DFT results

Q: What does GGA-PBE give for rhombohedral SnGe₄STe₄ [R3m]?
A: The unit cell volume (hexagonal axes, 30 atoms) is 832.3 Å³.

Task: estimate the r²SCAN result for orthorhombic Sr₂C₃ [Pnnm].
Answer: volume of the conventional unit cell 202.1 Å³ and number of formula units Z 2

Q: What does GGA-PBEsol give for orthorhombic Pt₄NiGa [Cmmm]?
A: The volume of the conventional unit cell is 168.0 Å³ and the number of atoms in the cell is 12.

Task: estimate the LDA result for face-centered cubic Pt.
Answer: unit cell volume 58.67 Å³ and number of atoms in the cell 4

Task: estimate the PET-OMat-S+D3(BJ) (machine-learned potential) result for orthorhombic YLiS₂O₈ [Amm2].
Answer: unit cell volume (Z = 2) 283.4 Å³

Task: estimate the r2SCAN+rVV10 result for monoclinic Hg₃Te₂Se [C2].
Answer: unit cell volume (Z = 2) 353.3 Å³

Q: What does r2SCAN+rVV10 give for tetragonal C₇H₈N₂ [I4̄]?
A: The conventional cell volume is 1206 Å³ and the number of atoms in the cell is 136.

Task: estimate the r2SCAN+U result for monoclinic Cr(BF₄)F [C2/c].
Answer: unit cell volume (Z = 4) 383.9 Å³

Task: estimate the r2SCAN-L result for tetragonal ZrInZn₂ [P4/mmm].
Answer: unit cell volume (Z = 1) 73.24 Å³ and volume per atom 18.31 Å³

Task: estimate the r²SCAN result for monoclinic Y₃Au₇Ge₄ [C2/m].
Answer: unit cell volume 546.6 Å³ and number of formula units Z 2

Task: estimate the r²SCAN result for orthorhombic Zn₃CdO₄ [Pmmm].
Answer: unit cell volume 84.82 Å³, number of formula units Z 1 and volume per atom 10.60 Å³

Task: estimate the r2SCANh result for triclinic Bi₃SbO₇ [P1̄].
Answer: cell volume V (Z = 2) 328.5 Å³

Task: estimate the r2SCAN+rVV10 result for monoclinic Y₄As₂TeSe [P2/m].
Answer: unit-cell volume 203.4 Å³ and number of atoms in the cell 8

Q: What does revTPSS give for cubic VCr₂ [Fd3̄m]?
A: The volume of the conventional unit cell is 290.5 Å³ and the number of atoms in the cell is 24.

Q: What does r²SCAN give for rhombohedral CaNd₃Sc₄Te₈ [R3m]?
A: The volume of the unit cell (hexagonal axes, 48 atoms) is 1386 Å³.

Q: What does HSE12s give for Mg6Hf2ZrIn3 [C2/m]?
A: The unit cell volume (Z = 2) is 510.5 Å³.

Task: estimate the r²SCAN result for trigonal Mg₅TiO₆ [P3̄m1].
Answer: unit-cell volume 112.8 Å³ and number of formula units Z 1

Q: What does GGA-PBEsol give for orthorhombic BaSrPb₄O₆ [Amm2]?
A: The volume of the conventional unit cell is 497.3 Å³ and the number of atoms in the cell is 24.

Q: What does PET-OMat-S (machine-learned potential) give for tetragonal Fe₅Co₃PtNi [P4mm]?
A: The unit cell volume (10 atoms) is 119.8 Å³.

Q: What does HISS give for trigonal Pt₃Pd₂Cu [P3̄m1]?
A: The unit cell volume is 87.04 Å³ and the number of atoms in the cell is 6.

Q: What does SCAN give for fcc Rh?
A: The unit-cell volume (4 atoms) is 55.00 Å³ and the volume per atom is 13.75 Å³.

Task: estimate the optB88-vdW result for RbBaBi [P63/mmc].
Answer: conventional cell volume (Z = 2) 249.6 Å³

Q: What does MACE-MPA-0 (machine-learned potential) give for rhombohedral CO₂ [R32]?
A: The cell volume V (hexagonal axes) is 257.3 Å³, the number of formula units Z is 9 and the volume per atom is 9.531 Å³.

Task: estimate the GGA-PBEsol result for monoclinic Zr₂GaS₄ [P2/m].
Answer: cell volume V 158.0 Å³ and number of atoms in the cell 7